Simulation summary

When Co2PdCu2 [C2/m, no. 12] is calculated with PBEsol, the mean distance d_avg of the 12 nearest atoms from the Cu site is 2.555 Å.